Simulation summary

[r2SCAN] orthorhombic MgAgAl [Imma]: unscreened Drude plasma energy = 5.46 eV, lowest bare plasma energy over all polarisations = 5.34 eV, first (lowest) plasmon energy = 11.76 eV, plasmonic quality factor −ε1/ε2 at 633 nm = 0.61, αs (opaque sample) = 28 %, visible light transmittance of a 10 nm film = 14 %
[r2SCAN] hexagonal Cu3Ge [P63cm]: magnetic moment = 0.00 Bohr magnetons per atom
[r2SCAN] Cu5Au4 [I4/mmm]: imaginary dielectric function ε2 (interband only) at 0.5 eV = 75, imaginary dielectric function ε2 (interband only) at 0.75 eV = 27, imaginary dielectric function ε2 (interband only) at 1 eV = 11, imaginary dielectric function ε2 (interband only) at 1.25 eV = 5.3, imaginary dielectric function ε2 (interband only) at 1.5 eV = 2.9, imaginary dielectric function ε2 (interband only) at 2 eV = 8.1
[r2SCAN with spin–orbit coupling] monoclinic Ag2Mg2TeO6 [C2/m]: intrinsic thermopower along the most conductive direction at 900 K = -667 μV K⁻¹, intrinsic Seebeck coefficient along the second most conductive axis at 900 K = -448 μV K⁻¹, undoped Seebeck coefficient along the third-best conducting direction at 900 K = -531 μV K⁻¹